1. Zn2SSe (P3m1), +0.5% biaxial strain in the (0001) plane: OFR2 calculated energy gap 1.69 eV
2. La₃Cr₂CmV₂O₁₂ (#25): r²SCAN+U calculated energy gap 1.05 eV
3. Sr2MnAlO5 (Ima2): HSE06 calculated energy gap 2.87 eV
4. PdCs₂C₂ (#164): evGW@r²SCAN calculated energy gap 2.90 eV